DFT results

DyNi10Si2 in P4/nmm, #129; r²SCAN; interband ε2 (3 eV) 12; interband ε2 (5 eV) 5.8
Pd7AuSb2 in I4/mmm, #139; r²SCAN; interband ε2 (3 eV) 12; interband ε2 (5 eV) 5.0
Y5CuAl4 in P4/mmm, #123; r²SCAN; interband ε2 (3 eV) 15; interband ε2 (5 eV) 5.1
Ca2Cu3ZnP4 in P-4m2, #115; r²SCAN; interband ε2 (0.5 eV) 5.3; interband ε2 (0.75 eV) 6.3; interband ε2 (1 eV) 6.6; interband ε2 (1.25 eV) 5.9; interband ε2 (1.5 eV) 5.4; interband ε2 (2 eV) 5.9
Mg3AgIn2 in P4/mmm, #123; r²SCAN; interband ε2 (3 eV) 5.9; interband ε2 (5 eV) 1.1
La3NiRh2In2Sn in Amm2, #38; r²SCAN; interband ε2 (3 eV) 13; interband ε2 (5 eV) 7.9
YPtGa6 in P4/mmm, #123; r²SCAN; interband ε2 (3 eV) 18; interband ε2 (5 eV) 7.1
Li2Sn5 in P4/mbm; r²SCAN; interband ε2 (3 eV) 3.1; interband ε2 (5 eV) 6.4
CaMg3Pd4 in P4/mmm; r²SCAN; interband ε2 (3 eV) 5.7; interband ε2 (5 eV) 3.8
Mg3AgBi in P21/m; r²SCAN; interband ε2 (0.5 eV) 52; interband ε2 (0.75 eV) 41; interband ε2 (1 eV) 31; interband ε2 (1.25 eV) 30; interband ε2 (1.5 eV) 26; interband ε2 (2 eV) 23
Zr2SnN in P63/mmc, #194; r²SCAN; interband ε2 (3 eV) 13; interband ε2 (5 eV) 7.8
L12 NbRh3; r²SCAN; interband ε2 (3 eV) 41; interband ε2 (5 eV) 9.1
La2Ag3Au in Pmm2; r²SCAN; interband ε2 (0.5 eV) 52; interband ε2 (0.75 eV) 46; interband ε2 (1 eV) 43; interband ε2 (1.25 eV) 37; interband ε2 (1.5 eV) 18; interband ε2 (2 eV) 7.9
TaIr2Pd in P4/mmm; r²SCAN; interband ε2 (3 eV) 33; interband ε2 (5 eV) 11
Y2Ni4GeSb3 in P-4m2, #115; r²SCAN; interband ε2 (3 eV) 11; interband ε2 (5 eV) 8.3
ScPd9Te2 in P4/mmm, #123; r²SCAN; interband ε2 (0.5 eV) 78; interband ε2 (0.75 eV) 45; interband ε2 (1 eV) 28; interband ε2 (1.25 eV) 25; interband ε2 (1.5 eV) 23; interband ε2 (2 eV) 25
SrAu4In4 in P42/nmc, #137; r²SCAN; interband ε2 (0.5 eV) 117; interband ε2 (0.75 eV) 74; interband ε2 (1 eV) 39; interband ε2 (1.25 eV) 27; interband ε2 (1.5 eV) 23; interband ε2 (2 eV) 18
Sc2Hf2Sn2N in I4/mmm, #139; r²SCAN; interband ε2 (0.5 eV) 38; interband ε2 (0.75 eV) 23; interband ε2 (1 eV) 31; interband ε2 (1.25 eV) 23; interband ε2 (1.5 eV) 17; interband ε2 (2 eV) 16
Cu2TeS in P-4m2; r²SCAN; interband ε2 (0.5 eV) 44; interband ε2 (0.75 eV) 41; interband ε2 (1 eV) 25; interband ε2 (1.25 eV) 8.9; interband ε2 (1.5 eV) 4.5; interband ε2 (2 eV) 1.4
LaAsSe in Pnma; r2SCAN+rVV10; interband ε2 (0.5 eV) 11; interband ε2 (0.75 eV) 7.7; interband ε2 (1 eV) 6.8; interband ε2 (1.25 eV) 7.5; interband ε2 (1.5 eV) 7.9; interband ε2 (2 eV) 7.5
TiV4Mo in F-43m, #216; r²SCAN; interband ε2 (3 eV) 18; interband ε2 (5 eV) 9.6
Sr3Au4Al2 in C2/m, #12; r²SCAN; interband ε2 (3 eV) 6.2; interband ε2 (5 eV) 5.2
Ca2Sn2Bi in P4/mbm; r2SCAN+rVV10; interband ε2 (0.5 eV) 21; interband ε2 (0.75 eV) 19; interband ε2 (1 eV) 21; interband ε2 (1.25 eV) 32; interband ε2 (1.5 eV) 36; interband ε2 (2 eV) 20
Sc4Co2NiGa in R-3m, #166; r²SCAN; interband ε2 (0.5 eV) 48; interband ε2 (0.75 eV) 45; interband ε2 (1 eV) 28; interband ε2 (1.25 eV) 21; interband ε2 (1.5 eV) 17; interband ε2 (2 eV) 15
Sc8GeP3Se4 in R-3m, #166; r²SCAN; interband ε2 (3 eV) 8.3; interband ε2 (5 eV) 9.5
Pd3Bi2P in Cmcm, #63; r²SCAN; interband ε2 (3 eV) 12; interband ε2 (5 eV) 7.4
Y3BiS2 in P-3m1, #164; r²SCAN; interband ε2 (0.5 eV) 41; interband ε2 (0.75 eV) 21; interband ε2 (1 eV) 29; interband ε2 (1.25 eV) 19; interband ε2 (1.5 eV) 16; interband ε2 (2 eV) 6.3
TmPdSn in P-62m, #189; r²SCAN; interband ε2 (3 eV) 16; interband ε2 (5 eV) 7.1
Sr2Au4Ge3Bi in P-4m2; r²SCAN; interband ε2 (3 eV) 13; interband ε2 (5 eV) 6.5
Ba2Au3Zn4Al in P-4m2, #115; r²SCAN; interband ε2 (3 eV) 6.8; interband ε2 (5 eV) 6.2
LaY2Ag2Al7 in R-3m, #166; r²SCAN; interband ε2 (0.5 eV) 43; interband ε2 (0.75 eV) 25; interband ε2 (1 eV) 26; interband ε2 (1.25 eV) 30; interband ε2 (1.5 eV) 29; interband ε2 (2 eV) 26
InGa2 in Cmmm, #65; r²SCAN; interband ε2 (3 eV) 5.1; interband ε2 (5 eV) 1.1